With HSE, we obtain for an O vacancy defect (VO) in glassy Hf2Si2N2O5 (averaged over sites, EF = E_VBM, relative to O2 molecules) (remark: this method failed its lab check in oxides; a learned potential made the glass) a formation energy (charge +2) of 0.25 eV, a formation energy (charge +1) of 3.35 eV, a formation energy (charge 0) of 5.37 eV, a formation energy (charge -1) of 9.17 eV and a formation energy (charge -2) of 13.03 eV.
Calculations on the N interstitial (N_i) in glassy TiO2 (averaged over sites, EF = E_VBM, relative to N2 molecules) with HSE (remark: this method failed its lab check; a learned potential made the glass) yield a formation energy (charge +1) of 1.13 eV, a formation energy (charge 0) of 3.48 eV, a formation energy (charge -1) of 6.40 eV, a formation energy (charge -2) of 10.16 eV and a formation energy (charge -3) of 12.59 eV.
With r²SCAN, we obtain for Zn substituting for Al (ZnAl) in glassy Al2SiO5 (site-averaged, EF at VBM, referenced to hcp Zn and fcc Al) (remark: the same calculation in HSE06 failed its lab check; a learned potential made the glass) a formation energy (charge 0) of 5.73 eV and a formation energy (charge -1) of 6.10 eV.
With RPA+ on r2SCAN's orbitals, we obtain for a neutral O vacancy defect (VO) (on the site with bonds of Hf 2.12, Zr 2.15, Hf 2.24, Zr 2.26 Å) in ordered Hf0.5Zr0.5O2 (ordered ferroelectric, neutral charge state) (remark: this method missed its lab check) a formation energy (against half a free O2 molecule) of 6.47 eV.